Calculations on KBa2Nb3O10 in P4/mmm with r2SCAN yield an electrons per atom (filled shells, O 2p) of 5.0 and a band centre from the valence band top (filled shells, O 2p) of -2.09 eV.
Calculations on orthorhombic ThNa$_{2}$Br$_{6}$ in Pnnm with r2SCAN+rVV10 yield an electrons per atom (filled shells, Th 6d) of 2.1, an electrons per atom (filled shells, Th 5f) of 0.6, a band centre from the valence band top (filled shells, Th 5f) of -0.72 eV, an electrons per atom (filled shells, Br 4p) of 5.4 and a band centre from the valence band top (filled shells, Br 4p) of -1.06 eV.
Calculations on CoHPO4·H2O in R-3 with r2SCAN+U yield an electrons per atom (filled shells, O 2p) of 5.1 and a band centre from the valence band top (filled shells, O 2p) of -4.03 eV.
Calculations on orthorhombic Pd$_{3}$BaF$_{9}$ in C222$_{1}$ with r2SCAN yield an electrons per atom (filled shells, Ba 5p) of 5.9, a band centre from the valence band top (filled shells, Ba 5p) of -10.49 eV, an electrons per atom (filled shells, Pd 4d) of 8.2, a band centre from the valence band top (filled shells, Pd 4d) of -2.49 eV, an electrons per atom (filled shells, F 2p) of 5.6 and a band centre from the valence band top (filled shells, F 2p) of -3.96 eV.
With r2SCAN, we obtain for triclinic Hf$_{2}$ON$_{2}$ in P1 an electrons per atom (filled shells, Hf 5d) of 1.9, a band centre from the valence band top (filled shells, Hf 5d) of -3.40 eV, an electrons per atom (filled shells, O 2p) of 5.0, a band centre from the valence band top (filled shells, O 2p) of -4.19 eV, an electrons per atom (filled shells, N 2p) of 4.2 and a band centre from the valence band top (filled shells, N 2p) of -2.25 eV.
Calculations on tetragonal Cu$_{2}$As in P4/nmm with r2SCAN yield an electrons per atom (filled shells, Cu 3d) of 9.7, a band centre from the Fermi level (filled shells, Cu 3d) of -3.28 eV, an electrons per atom (filled shells, As 4s) of 1.8, a band centre from the Fermi level (filled shells, As 4s) of -11.43 eV, an electrons per atom (filled shells, As 4p) of 4.0 and a band centre from the Fermi level (filled shells, As 4p) of -4.06 eV.
Calculations on rhombohedral PtY$_{8}$P$_{3}$Se$_{4}$ in R$\bar{3}$m with r2SCAN yield an electrons per atom (filled shells, Y 4d) of 2.0, an electrons per atom (filled shells, Pt 5d) of 9.0, a band centre from the Fermi level (filled shells, Pt 5d) of -3.73 eV, an electrons per atom (filled shells, P 3p) of 4.0, a band centre from the Fermi level (filled shells, P 3p) of -3.21 eV and an electrons per atom (filled shells, Se 4p) of 4.7.
Calculations on MnSn3S6 in P21/m with r2SCAN yield an electrons per atom (filled shells, Mn 3d) of 5.3, a band centre from the valence band top (filled shells, Mn 3d) of -2.76 eV, an electrons per atom (filled shells, Sn 5s) of 1.4, a band centre from the valence band top (filled shells, Sn 5s) of -7.20 eV, an electrons per atom (filled shells, Sn 5p) of 1.8 and an electrons per atom (filled shells, S 3p) of 4.7.
With r2SCAN+rVV10, we obtain for monoclinic (C$_{6}$H$_{8}$N$_{4}$)I$_{2}$ in C2/m an electrons per atom (filled shells, I 5p) of 5.7 and a band centre from the valence band top (filled shells, I 5p) of -0.43 eV.
Calculations on monoclinic SnPdNi in P2$_{1}$/m with r2SCAN yield an electrons per atom (filled shells, Sn 5p) of 2.7 and a band centre from the Fermi level (filled shells, Sn 5p) of -3.90 eV.
With r2SCAN, we obtain for monoclinic AgNaF$_{3}$ in P2$_{1}$/c an electrons per atom (filled shells, Ag 4d) of 9.3, a band centre from the valence band top (filled shells, Ag 4d) of -2.64 eV, an electrons per atom (filled shells, F 2p) of 5.7 and a band centre from the valence band top (filled shells, F 2p) of -3.25 eV.
Calculations on monoclinic InSr$_{4}$Si in C2/c with r2SCAN yield an electrons per atom (filled shells, In 5s) of 1.7, a band centre from the Fermi level (filled shells, In 5s) of -4.92 eV, an electrons per atom (filled shells, In 5p) of 3.6, a band centre from the Fermi level (filled shells, In 5p) of -0.67 eV, an electrons per atom (filled shells, Si 3p) of 4.0 and a band centre from the Fermi level (filled shells, Si 3p) of -1.43 eV.
Calculations on orthorhombic CrMg$_{3}$H$_{7}$ in Cmcm with r2SCAN yield an electrons per atom (filled shells, Cr 3d) of 5.9, a band centre from the Fermi level (filled shells, Cr 3d) of -1.90 eV, an electrons per atom (filled shells, H 1s) of 1.4 and a band centre from the Fermi level (filled shells, H 1s) of -5.08 eV.
Calculations on cubic GaIrGe in F$\bar{4}$3m with r2SCAN yield an electrons per atom (filled shells, Ge 4s) of 1.4, a band centre from the Fermi level (filled shells, Ge 4s) of -9.05 eV, an electrons per atom (filled shells, Ge 4p) of 2.5 and a band centre from the Fermi level (filled shells, Ge 4p) of -4.22 eV.
With r2SCAN, we obtain for orthorhombic HfGe in Pnma an electrons per atom (filled shells, Hf 5d) of 3.2, a band centre from the Fermi level (filled shells, Hf 5d) of -2.82 eV, an electrons per atom (filled shells, Ge 4s) of 1.2, a band centre from the Fermi level (filled shells, Ge 4s) of -9.81 eV, an electrons per atom (filled shells, Ge 4p) of 2.9 and a band centre from the Fermi level (filled shells, Ge 4p) of -3.99 eV.
With r2SCAN, we obtain for SrLa3Rh4O12 in Pm an electrons per atom (filled shells, O 2p) of 4.8 and a band centre from the Fermi level (filled shells, O 2p) of -3.70 eV.